Computed values

rhombohedral Na9ScMo6O24 in R-3 by r2SCAN shifted to the HSE06 gap => refractive index at long wavelengths 1.81, electronic permittivity 3.27, refractive index at 589 nm 1.85, birefringence at long wavelengths 0.016, birefringence at 589 nm 0.017, Abbe number 31
Ba3PbHf2O9 in P-3m1 by r2SCAN shifted to the HSE06 gap => refractive index at long wavelengths 2.05, electronic permittivity 4.18, refractive index at 589 nm 2.09, birefringence at long wavelengths 0.001, birefringence at 589 nm 0.002, Abbe number 33
triclinic BaMo(BO3)2 in P-1 by r2SCAN+U shifted to the HSE06 gap => refractive index at long wavelengths 1.91, electronic permittivity 3.64, refractive index at 589 nm 1.97, birefringence at long wavelengths 0.189, birefringence at 589 nm 0.236, onset of direct absorption at 1 per μm 3.30 eV
orthorhombic Rb2Na3InO4 in Pnnm by r2SCAN shifted to the HSE06 gap => refractive index at long wavelengths 1.71, electronic permittivity 2.94, refractive index at 589 nm 1.76, birefringence at long wavelengths 0.014, birefringence at 589 nm 0.014, Abbe number 19